Computed values

We ran DFT (PBEsol) on intermetallic BaCaZnBi2 [No. 36] and found that its conventional cell volume (20 atoms) is 640.0 Å³.
We ran rVV10 on InBiSeTe2 [No. 160] and found that its unit cell volume (hexagonal axes, 15 atoms) is 487.6 Å³.
When LiTl2VO4 [I-4] is calculated with r2SCAN meta-GGA, the unit-cell volume (Z = 2) is 253.9 Å³.
We ran r2SCAN meta-GGA on TbHo2TmN4 [P2/m] and found that its volume of the conventional unit cell (Z = 1) is 114.4 Å³ and its volume per atom is 14.30 Å³.
We ran SevenNet-0 (machine-learned potential) on the copper tin oxide CuSnO2 [No. 107] and found that its unit-cell volume is 124.8 Å³ and its number of atoms in the cell is 8.
We ran DFT (PBEsol) on CaY2Cu [P4/mmm] and found that its conventional cell volume (4 atoms) is 111.2 Å³ and its volume per atom is 27.81 Å³.
We ran r2SCAN meta-GGA on Ti4MnBe3 [P4/mmm] and found that its conventional cell volume (8 atoms) is 102.2 Å³.
When (ClO2F)(ClO3F) [P212121] is calculated with r2SCAN+rVV10, the unit-cell volume (36 atoms) is 536.8 Å³.
We ran LAK on Rb4Al4Si19 [R3c] and found that its conventional cell volume (hexagonal axes, Z = 6) is 3564 Å³.
We ran r2SCAN meta-GGA on TiNbCP [No. 164] and found that its volume of the unit cell is 105.0 Å³, its number of atoms in the cell is 8 and its volume per atom is 13.13 Å³.
When Hf2ZrCN2 [No. 156] is calculated with r2SCAN+SOC, the cell volume V (6 atoms) is 72.52 Å³ and the volume per atom is 12.09 Å³.
When B3 aluminum phosphide is calculated with DFT (PBE), the cell volume V is 169.1 Å³ and the number of atoms in the cell is 8.
When the sodium zinc antimonide Na4ZnSb2 [No. 166] is calculated with HSE06 hybrid DFT, the volume of the conventional unit cell (hexagonal axes) is 685.9 Å³, the number of atoms in the cell is 21 and the volume per atom is 32.66 Å³.
When beta-ditantalum nitride is calculated with r2SCAN meta-GGA, the cell volume V (Z = 3) is 119.5 Å³.
When the manganese chromium oxide Mn2CrO6 [No. 2] is calculated with r2SCAN+U, the unit cell volume (Z = 1) is 88.29 Å³ and the volume per atom is 9.810 Å³.
When cupric oxide [No. 216] is calculated with PET-OMAD-S (machine-learned potential), the unit cell volume (8 atoms) is 88.09 Å³.